We ran rVV10 on alpha-tin monoselenide [Pnma] and found that its unit cell volume is 230.2 Å³, its number of formula units Z is 4 and its volume per atom is 28.77 Å³.
When monoclinic ZnSnO₂ [Pm] is calculated with r2SCAN+D3(BJ), the volume of the unit cell is 176.1 Å³ and the number of atoms in the cell is 12.